Computed values

r2SCAN+rVV10 gives ordered NaI₀.₈Cl₀.₂ (No. 139) an electron DOS effective mass of 0.32 m₀, an effective density of states for electrons at T = 300 K of 4.5e+18 cm⁻³, an energy offset of the second conduction band from the first of 0.89 eV, a hole eff. mass of 2.0 m₀, a density-of-states mass md* for holes of 5.3 m₀ and an effective valence band density of states (300 K) of 3.1e+20 cm⁻³.